Calculated properties

formula & space group & system & experiment & theory & result \\
\hline
Heusler TiCo2Sn & Fm-3m & - & - & PBEsol+DMFT & largest lasting moment of a d shell in the paramagnet 0.525 μB; largest instantaneous moment of a d shell 1.592 μB; mass enhancement of the quasiparticles 1.983 \\
SmRh$_6$Ge$_4$ & P-6m2, no. 187 & - & - & DFT-r2SCAN & resistivity times mean free path along worst axis 25.5 ×10⁻¹⁶ Ω m² \\
B1 GaN & - & uniaxially strained by -1% along [001] & GaN (P63mc): thermal conductivity 2.2 W/(cm K) (n-type), thermal conductivity 2 W/(cm K) (single crystal, 1e+18 carriers per cm³, in the basal plane, 298 K, n-type, laser flash); unstrained GaN (wurtzite, P63mc): thermal conductivity 225 W/(m K) (along c, low defect density, natural isotopes) & DFT-PBEsol & lowest optical phonon at the zone centre (negative if imaginary) 219.2 cm⁻¹; mean lattice thermal conductivity at 300 K 9.591 W/(m K); lattice thermal conductivity across the c axis at 300 K 9.350 W/(m K); lattice thermal conductivity along the c axis at 300 K 10.07 W/(m K); mean lattice thermal conductivity at 300 K with a single isotope of each element 9.646 W/(m K) \\
C15 HfZn$_2$ & Fd-3m, no. 227 & - & - & r2SCAN+rVV10 & formation energy -0.30 eV per atom \\